Computed values

We ran r²SCAN+SOC on CsBaScBr6 in P-31c, no. 163 and found that its energy separation of the spin-split valence bands is 0.00 meV, its valence-band linear Rashba/Dresselhaus spin-splitting coefficient is 0.00 eV Å, its conduction band spin-splitting energy is 0.00 meV and its spin-splitting strength α in the conduction band is 0.00 eV Å. When a V_La center in H-type lanthanum disilicate (Wyck. 2i, x/a = 0.24, y/b = 0.72, z/c = 0.35) is calculated with r²SCAN with HSE06 band edges (remark: further charges may be stable), the triple acceptor level (2-/3-) above E_v is 2.10 eV and the triple acceptor level (2-/3-) below E_c is 4.74 eV. When Mg2CdZnO4 in P3m1, no. 156 is calculated with r²SCAN+D4 (remark: without LO-TO splitting), the highest phonon wavenumber at q = 0 (without LO–TO splitting) is 634 cm-1. We ran r²SCAN with HSE06 band edges on a H_i center in Cd4OS3 in Pmn21, no. 31 and found that its donor level (+/0) above E_v is 1.75 eV and its donor level (+/0) below E_c is 0.02 eV. When a sheet of Ni2AsSe2 (two layers, turned 180°, Se over As) is calculated with r²SCAN+D3(BJ), the lattice parameter a is 3.574 Å, the ⟨d_NN⟩ is 2.371 Å, the z_max − z_min of the atomic positions is 12.35 Å and the centre-to-centre interlayer spacing is 7.535 Å. We ran r²SCAN on Pd2BiAs in R-3m, no. 166 and found that its size of the As NMR quadrupolar coupling C_Q is 77.9 MHz and its maximum arsenic nuclear quadrupole resonance (NQR) frequency is 38.9 MHz. When Sc10FeRu in P-1, no. 2 is calculated with PBEsol, the calculated VBM–CBM gap is 0.00 eV. We ran r²SCAN on LiNpBe2H8 in P-3m1 and found that its total magnetic moment per atom is 0.33 μB/atom.